Calculated properties

- hexagonal Zr₄PbO₂ (P6₃/mmc): r2SCAN meta-GGA conventional cell volume (14 atoms) 238.4 Å³
- rhombohedral BaSrNBr (R3m): vdW-DF conventional cell volume (hexagonal axes, Z = 3) 338.4 Å³